- orthorhombic Cd2 Hg1 S1 Se2 (space group #36), mercury-site lithium: r²SCAN+rVV10 with HSE06 band edges transition level above valence band (0/-1) 0.04 eV, transition level below conduction band (0/-1) 1.16 eV
- rhombohedral C2 O6 Pb1 Rb2 (space group #166): r²SCAN shifted to the HSE06 gap refractive index at long wavelengths 1.72, electronic permittivity 2.96, refractive index at 589 nm 1.75, birefringence at long wavelengths 0.152, birefringence at 589 nm 0.168, Abbe number 35
- tetragonal Ba1 Ni6 P2 (space group #123): r²SCAN+SOC spin magnetisation 0.16 T
- rhombohedral In2 P1 Sb1 (space group #160): r²SCAN lowest optical phonon at the zone centre (negative if imaginary) 29.93 cm⁻¹
- monoclinic C<sub>14</sub>H<sub>14</sub>AgClN<sub>4</sub>O<sub>6</sub> (space group #15): r²SCAN+SOC r2SCAN gap with the coupling 2.44 eV
- tetragonal Ag1 Pd1 Sc2 (space group #123), (110) facet, 14.1 Å film: r²SCAN work function 3.55 eV
- SrGeV2O8 (space group P-3): r²SCAN bulk over shear modulus 1.08, longitudinal sound speed 4.59 km/s, transverse sound speed 2.95 km/s, mean sound speed 3.24 km/s, Debye temperature 405 K, minimum lattice thermal conductivity 1.0 W/(m K)
- tetragonal Cu1 Mn1 Pd6 (space group #123): r²SCAN net moment 0.00 μB/atom
- PON (space group P1): r²SCAN elastic constant (C45) -0.2 GPa, elastic constant (C46) -0.2 GPa, elastic constant (C56) -0.6 GPa
- tetragonal Cd1 Hg2 Mg1 Se4 (space group #121), (110) facet, outermost layer Hg<sub>2</sub>Se<sub>2</sub>, subsurface MgCdSe<sub>2</sub> and, on the other side, outermost layer MgCdSe<sub>2</sub>, subsurface Hg<sub>2</sub>Se<sub>2</sub>: r²SCAN+rVV10 mean surface energy 0.42 J/m², mean tensile surface stress averaged over directions 0.3 N/m
- monoclinic Ba4 Cu5 O14 Y2 (space group #8): r²SCAN energy of formation -2.05 eV/atom
- orthorhombic strontium iodide (space group #62): r²SCAN and r²SCAN+rVV10 highest polar longitudinal frequency 153 cm-1
- tetragonal Cu2 Mg1 Y2 (space group #127): r²SCAN rms displacement at 298 K (Y, c) 0.107 Å, rms displacement at 298 K (Y, perpendicular to c) 0.111 Å, rms displacement at 298 K (Mg, c) 0.133 Å, rms displacement at 298 K (Mg, perpendicular to c) 0.113 Å, rms displacement at 298 K (Cu, c) 0.125 Å, rms displacement at 298 K (Cu, perpendicular to c) 0.112 Å
- cristobalite-type germanium dioxide (space group #92), native oxygen interstitial: r²SCAN with HSE06 band edges transition level above valence band (-1/-2) 3.66 eV, transition level below conduction band (-1/-2) 1.79 eV
- monoclinic S6 Se2 Sn3 Ti1 (space group #12): r²SCAN density 4.401 g/cm³, mean distance to the nearest neighbour 2.535 Å, lattice constant a 12.65 Å, lattice constant b 7.510 Å, lattice constant c 7.260 Å, β of the conventional cell 124.4 °
- orthorhombic Hg1 Se1 Sn1 (space group #67), -1% biaxial strain in the (001) plane: r²SCAN+rVV10 (remark: without LO-TO splitting) top optical phonon 143 cm-1